Within r2SCAN + SOC, KHg2RhF8 (space group No. 10) is found to have a valence-band spin splitting Δ_v of 0.00 meV, a valence-band spin-splitting coefficient α of 0.00 eV Å, a spin-orbit-induced spin splitting in the conduction band of 0.00 meV and a conduction-band spin-splitting coefficient α of 0.00 eV Å.